Simulation summary

We ran DFT-r2SCAN on the Sr-Zn-Ga compound Sr₆ZnGa₂ in Immm, no. 71 and found that its volume is 38.6 Å³/atom.